We ran GGA-PBEsol on intermetallic Sc2ZrPdPt2 (No. 15) and found that its softest optical mode frequency at q = 0 (negative if unstable) is -57.01 cm^-1. When CaIn2CdCl6 (calcium indium cadmium chloride) (No. 146) is calculated with PET-OMAD-S (machine-learned potential), the softest optical mode frequency at q = 0 (negative if unstable) is 41.59 cm^-1. When B2NP (No. 115) (at 6 GPa) is calculated with GGA-PBEsol, the softest optical mode frequency at q = 0 (negative if unstable) is 395.3 cm^-1, the orientation-averaged phonon thermal conductivity at 300 K is 168.4 W/(m K), the κ_L (⊥ c, 300 K) is 167.9 W/(m K), the lattice thermal conductivity parallel to c (300 K) is 169.5 W/(m K) and the directionally averaged lattice thermal conductivity at 300 K without isotope scattering is 179.4 W/(m K). We ran PET-OMat-S (machine-learned potential) on Heusler Co2MnTi and found that its softest optical mode frequency at q = 0 (negative if unstable) is 206.1 cm^-1. We ran r²SCAN on SrZn2F6 (strontium zinc fluoride) (No. 162) (+1% uniaxial strain along [1-100]) and found that its softest optical mode frequency at q = 0 (negative if unstable) is 90.93 cm^-1, its ε_∞ (isotropic average) is 2.182 and its zero-frequency electronic refractive index (directional average) is 1.477. We ran MACE-MPA-0 (machine-learned potential) on hexagonal FeInO3 (at 12 GPa) (remark: not the ground state) and found that its softest optical mode frequency at q = 0 (negative if unstable) is 75.42 cm^-1. We ran PET-OMAD-S (machine-learned potential) on intermetallic LaPd4Ag2 (No. 139) and found that its softest optical mode frequency at q = 0 (negative if unstable) is 67.14 cm^-1. We ran GGA-PBEsol on In3Ni3Rh3ScY2 (No. 44) (+0.5% biaxial strain in the (010) plane) and found that its softest optical mode frequency at q = 0 (negative if unstable) is 55.04 cm^-1. We ran GGA-PBEsol on intermetallic LaAuSn (No. 186) (+2% biaxial strain in the (0001) plane, other dimensions held) and found that its softest optical mode frequency at q = 0 (negative if unstable) is 53.73 cm^-1. When intermetallic WRu (No. 51) (on the lattice of WPt) is calculated with GGA-PBEsol, the softest optical mode frequency at q = 0 (negative if unstable) is 50.41 cm^-1. When Cu2HgSnS4 (copper mercury tin sulfide) (No. 121) (+1.5% biaxial strain in the (001) plane) is calculated with LDA, the softest optical mode frequency at q = 0 (negative if unstable) is 44.10 cm^-1. When GaTiO (P4/nmm) is calculated with rVV10, the softest optical mode frequency at q = 0 (negative if unstable) is 99.92 cm^-1. When NbMo4Si (niobium molybdenum silicide) (No. 38) (+1% uniaxial strain along [001]) is calculated with PET-OMat-S (machine-learned potential), the softest optical mode frequency at q = 0 (negative if unstable) is 85.51 cm^-1. When intermetallic BaAl4 (No. 139) (+1.5% biaxial strain in the (001) plane) is calculated with r²SCAN, the softest optical mode frequency at q = 0 (negative if unstable) is 63.41 cm^-1. We ran GGA-PBEsol on BaTiAs2 (P63/mmc) and found that its softest optical mode frequency at q = 0 (negative if unstable) is 67.78 cm^-1. When PdAgN2 (palladium silver nitride) (No. 166) is calculated with MACE-MPA-0 (machine-learned potential), the softest optical mode frequency at q = 0 (negative if unstable) is 77.15 cm^-1.